When ordered Zr0.75Ti0.25O2 (space group P-43m, No. 215) (+2.4% equibiaxial strain in (001), other strain components zero) is calculated with MN15-L (remark: doubtful), the harmonic mean of the directional hole effective masses is 2.717 m_e. We ran N12 on Hf2ZrSnS8 (space group P1, No. 1) (ordered variant in P1) and found that its harmonic mean of the directional hole effective masses is 0.855 m_e. We ran r2SCAN+D4 on C16H4Br4N4 (space group P-1) (+3.6% biaxial strain in the (100) plane) (remark: doubtful) and found that its harmonic mean of the directional hole effective masses is 2.071 m_e. We ran rVV10 on a sheet of HfTeSe4 (space group C2/m) (3 layers) and found that its harmonic mean of the directional hole effective masses is 0.169 m_e. When CdSn2Br6 (space group C2/m) is calculated with rVV10, the harmonic mean of the directional hole effective masses is 0.734 m_e, the shear modulus (VRH average) is 9.65 GPa, the Hill Young's modulus EH is 25.21 GPa, the Γ-point frequency of the computational cell's topmost phonon branch is 153.2 cm^-1 and the isotropic Poisson ratio (VRH) is 0.306. When Rb2InBiCl6 (space group R3, No. 146) is calculated with PBEsol, the harmonic mean of the directional hole effective masses is 0.291 m_e, the shear modulus (VRH average) is 5.01 GPa, the Hill Young's modulus EH is 13.66 GPa, the elastic constant C11 is 27.02 GPa, the elastic constant C12 is 17.11 GPa and the elastic constant C13 is 14.14 GPa. We ran optB88-vdW on In3YSb2Te6 (space group Cm, No. 8) and found that its harmonic mean of the directional hole effective masses is 0.439 m_e. When K2Na2ThS4 (space group C2/m, No. 12) is calculated with HSE06 (remark: doubtful), the harmonic mean of the directional hole effective masses is 3.140 m_e.